Computed values

Within r2SCAN, BaPd2In3 (Cmcm) is found to have a PDOS(EF) of barium 5d orbitals per eV per atom of Ba of 0.63, a PDOS(EF) of palladium 4d orbitals per eV per atom of Pd of 0.30, a PDOS(EF) of indium 5s orbitals per eV per atom of In of 0.040 and a PDOS(EF) of indium 5p orbitals per eV per atom of In of 0.49. H interstitial at the interface between TiN(111) and 4H-SiC(0001) (sheet concentration of 3.05×10¹⁴ atoms/cm²) was studied in r2SCAN (remark: the contact is strongly strained; an idealized interface; this method failed its lab check on Si and Ge), where its segregation energy referenced to the 4H-SiC interior (negative favours the interface) equals -1.99 eV, its interfacial segregation energy relative to bulk TiN equals -1.12 eV and its E_seg(from bulk 4H-SiC) − E_seg(from bulk TiN) equals -0.87 eV. Hg3Se2S (Cc) was studied in r2SCAN + SOC (remark: The undoped crystal's own electrons and holes change the coefficient by 10 μV/K or more up to 10¹⁹ per cm³ at 300 K, up to 10²⁰ at 600 K and up to 10²⁰ at 900 K, and the second set's often at heavier doping and lower temperature too. Those values, of which some even have their sign reversed, hang on the gap, and on giving electrons and holes the same relaxation time. r2SCAN can close a real gap. HSE06 gives these bands no gap), where its undoped thermopower S at 300 K with relaxation time inversely proportional to the DOS equals -83 uV/K, its undoped thermopower S at 600 K with relaxation time inversely proportional to the DOS equals -68 uV/K and its undoped thermopower S at 900 K with relaxation time inversely proportional to the DOS equals -59 uV/K. ordered Hg0.5Zn0.5Se (I-42d) was studied in HSE06, where its computed minimum direct energy gap equals 1.00 eV, its computed electronic band gap Eg with SOC included equals 0.89 eV and its computed direct band gap with SOC equals 0.89 eV. Within r2SCAN, a neutral Mo vacancy (next to 6 Mo and 2 V) in VMo8 (I4/mmm) (27-atom cell) is found to have a mean outward displacement of first-shell atoms from the defect site of -0.015 Å and a maximum host-atom displacement Δr_max of 0.030 Å. SnTe3O8 (Ia-3) was studied in r2SCAN, where its incompressibility equals 33 GPa. Within r2SCAN, ScZr4In (Cmmm) is found to have an elastic shear modulus of 31.8 GPa, a Young modulus of 84.6 GPa, a Poisson's ratio ν of 0.33, a theoretical density of 6.31 g/cm3, a bulk modulus −V(∂P/∂V) of 83.1 GPa and a universal elastic anisotropy index of 3.8. La0.5Y0.5Al0.75Sc0.25O3/Na0.5Ag0.5TaO3 on Na0.5Ag0.5TaO3(001) was studied in a dielectric-dependent hybrid + SOC, where its valence band offset ΔEv (positive if lower in the second layer) equals -0.732 eV, its computed energy gap of the first layer equals 6.894 eV and its computed energy gap of the second layer equals 3.476 eV. The 193Ir Mössbauer spectrum of AgIrS2 (R-3m) was studied in r2SCAN, where its δIS (Ir, rel. to Ir metal) equals -0.48 mm/s. Ca3Mg7Ag2 (R-3m) was studied in r2SCAN, where its interband part of Im ε(ω) at a photon energy of 3 eV equals 4.7 and its interband part of Im ε(ω) at a photon energy of 5 eV equals 2.7. V5Mo2 (C2/m) was studied in r2SCAN+SOC, where its electronic density of states near the Fermi level (within about 0.2 eV) equals 1.147 states/eV per atom. Within r2SCAN+rVV10 with HSE06 band edges, a fluorine-for-tellurium substitution (FTe) in Sr2YAlTe5 (Cmc2_1) (position 4a, x/a = 0, y/b = 0.5, z/c = 0.42) (remark: further charges may be stable) is found to have a trap level Et − Ev (+/-) of 1.65 eV and a trap depth Ec − Et (+/-) of 0.11 eV.